{"compound": "(001)-oriented Cr4 S8 Sn1 surface", "space_group": "F4̄3m, #216", "system": "thickness t = 10.0 Å", "method": "PBEsol+DMFT", "largest screened d-shell local moment in the paramagnetic phase [μB]": 3.095, "largest unscreened (instantaneous) d-shell local moment [μB]": 3.331}